When MgZrAu₆ (C2/m, No. 12) is calculated with r2SCAN, the bare Drude plasma energy is 4.25 eV, the minimum unscreened ħω_p over polarizations is 3.59 eV, the −ε′/ε″ (633 nm) is 0.19, the solar absorptance at zero transmittance is 38 %, the visible light transmission (VLT) through a 10 nm film is 21 % and the energy width ΔE of the hyperbolic window is 0.00 eV.

When LaPt₂Si (Cmcm, No. 63) is calculated with r2SCAN, the bare Drude plasma energy is 4.43 eV, the minimum unscreened ħω_p over polarizations is 4.30 eV, the energy of the lowest-lying plasmon is 13.49 eV, the −ε′/ε″ (633 nm) is 0.01, the solar absorptance at zero transmittance is 46 % and the visible light transmission (VLT) through a 10 nm film is 40 %.